DFT results

Compound	Symmetry	Method	Result
CdZn2S3	I-4m2	PBEsol	elastic tensor component C33 96.60 GPa; elastic tensor component C44 36.60 GPa; Hill-averaged Poisson ratio 0.334; polycrystalline longitudinal sound velocity 4.908 km s⁻¹; polycrystalline shear wave velocity 2.450 km s⁻¹; elastic-constant Debye temperature TD 296.6 K
WMoRhAl5	P4/mmm	PBEsol	elastic tensor component C33 246.8 GPa; elastic tensor component C44 93.27 GPa; Hill-averaged Poisson ratio 0.321; polycrystalline longitudinal sound velocity 5.945 km s⁻¹; polycrystalline shear wave velocity 3.052 km s⁻¹; elastic-constant Debye temperature TD 415.2 K
Mo2TaC2N	P-3m1	r²SCAN	elastic tensor component C33 503.7 GPa; elastic tensor component C44 127.4 GPa; directionally averaged bare plasma frequency 5.951 eV; ħω_p,ab 6.643 eV; intraband plasma frequency ωp (E ∥ c) 4.239 eV; direction-averaged ρλ 7.992 10⁻¹⁶ Ω m²
HfWNb2N4	P-6m2	PBEsol	elastic tensor component C33 611.2 GPa; elastic tensor component C44 154.8 GPa; Hill-averaged Poisson ratio 0.269; polycrystalline longitudinal sound velocity 6.959 km s⁻¹; polycrystalline shear wave velocity 3.913 km s⁻¹; elastic-constant Debye temperature TD 591.5 K